At the r²SCAN level, amorphous (B2O3)0.384(CaO)0.29(SiO2)0.261(Al2O3)0.065 (remark: a learned potential made the glass) shows a static relative permittivity of 6.063.
According to r²SCAN, amorphous Ge6Se94 (at.%) (remark: a learned potential made the glass) has a static relative permittivity of 7.756.
At the r²SCAN level, amorphous (Nb2O5)0.389(TiO2)0.528(ZnO)0.083 (remark: a learned potential made the glass) shows a static relative permittivity of 25.796.
According to r²SCAN, amorphous (TiO2)0.72(BaO)0.28 (remark: a learned potential made the glass) has a static relative permittivity of 23.521.
At the r²SCAN level, amorphous (SnO2)0.667(Ga2O3)0.212(ZnO)0.121 (remark: a learned potential made the glass) shows a static relative permittivity of 13.619.
According to r²SCAN, amorphous In14Ge40Se46 (at.%) (remark: a learned potential made the glass) has a static relative permittivity of 22.194.
According to r²SCAN, amorphous (La2O3)0.346(TiO2)0.294(Nb2O5)0.125(GeO2)0.235 (remark: a learned potential made the glass) has a static relative permittivity of 19.5.
According to r²SCAN, amorphous (ZrO2)0.67(TiO2)0.33 (remark: a learned potential made the glass) has a static relative permittivity of 25.4.
At the r²SCAN level, amorphous B57La31Al12 oxide (remark: a learned potential made the glass) shows a static relative permittivity of 11.293.
According to r²SCAN, amorphous Sc2O3 (remark: a learned potential made the glass) has a static dielectric constant of 20.23 and an electronic dielectric constant ε_∞ of 4.37.
At the r²SCAN level, amorphous (SiO2)0.71(Y2O3)0.161(Al2O3)0.129 (remark: a learned potential made the glass) shows a static relative permittivity of 7.847.
At the r²SCAN level, amorphous (TiO2)0.788(ZnO)0.176(Ta2O5)0.036 (remark: a learned potential made the glass) shows a static relative permittivity of 31.343.